ordered Ba$_{0.25}$Sr$_{0.5}$Ca$_{0.25}$ [Fm$\bar{3}$m] by r2SCAN meta-GGA -> bulk modulus 12 GPa